{"compound": "tetragonal potassium manganese chloride", "space_group": "No. 127", "method": "r²SCAN+U", "V/N [A^3/atom]": 25.1}
{"compound": "Li2HgSb", "space_group": "P4/nmm", "method": "r2SCAN", "net magnetic moment μ [μB per atom]": 0.00}